First-principles data

Compound  Symmetry  Method  Electronic specific heat coefficient [mJ/(mol K²)]
PtIrRh6  P4/mmm, no. 123  PBEsol+DMFT  27.776